DFT (r2SCAN) gives Sr3Pd2Ge4 in C2/m, No. 12 an energy above the ground-state hull of 16 meV per atom, an atomisation energy per atom of 3.99 eV atom⁻¹, a N(EF) of 0.39 per eV per atom, a γ_bare of 8.19 mJ/(mol K²) and a mass per unit volume of 5.74 g/cm^3.

DFT (r2SCAN) predicts that Mn4AuS8 in F-43m, No. 216 has an energy above the ground-state hull of 43 meV per atom, an atomisation energy per atom of 3.77 eV atom⁻¹, a N(EF) of 0.35 per eV per atom, a γ_bare of 10.7 mJ/(mol K²), a mass per unit volume of 4.54 g/cm^3 and a formation energy with SOC of -0.692 eV atom⁻¹.

DFT (r2SCAN) gives Y2Sc3Pt4 in P21/c, No. 14 an energy above the ground-state hull of 0.0 meV per atom, an atomisation energy per atom of 6.05 eV atom⁻¹, a N(EF) of 0.67 per eV per atom, a γ_bare of 14.22 mJ/(mol K²), a mass per unit volume of 9.78 g/cm^3 and a formation energy with SOC of -1.249 eV atom⁻¹.

DFT (r2SCAN) gives CuNiTe3 in Cmc21, No. 36 an energy above the ground-state hull of 69 meV per atom, an atomisation energy per atom of 3.17 eV atom⁻¹, a N(EF) of 0.48 per eV per atom, a γ_bare of 5.65 mJ/(mol K²), a mass per unit volume of 7.54 g/cm^3 and a formation energy with SOC of -0.099 eV atom⁻¹.

DFT (r2SCAN) gives LaPd2SnSb in P4/nmm, No. 129 an energy above the ground-state hull of 5 meV per atom, an atomisation energy per atom of 4.54 eV atom⁻¹, a N(EF) of 0.37 per eV per atom, a γ_bare of 4.40 mJ/(mol K²), a mass per unit volume of 8.68 g/cm^3 and a formation energy with SOC of -0.953 eV atom⁻¹.

DFT (r2SCAN) gives Y5ScP6 in C2/m an energy above the ground-state hull of 17 meV per atom, an atomisation energy per atom of 5.57 eV atom⁻¹, a N(EF) of 0.08 per eV per atom, a γ_bare of 2.3 mJ/(mol K²) and a mass per unit volume of 4.20 g/cm^3.

DFT (r2SCAN) predicts that Pd6AgZn2 in Fmmm, No. 69 has an energy above the ground-state hull of 39 meV per atom, an atomisation energy per atom of 3.68 eV atom⁻¹, a N(EF) of 0.42 per eV per atom, a γ_bare of 9.00 mJ/(mol K²) and a mass per unit volume of 10.96 g/cm^3.

DFT (r2SCAN) predicts that Hf2NbB2 in P4/mbm has an energy above the ground-state hull of 97 meV per atom, an atomisation energy per atom of 6.88 eV atom⁻¹, a N(EF) of 0.73 per eV per atom, a γ_bare of 8.60 mJ/(mol K²), a mass per unit volume of 11.27 g/cm^3 and a formation energy with SOC of -0.570 eV atom⁻¹.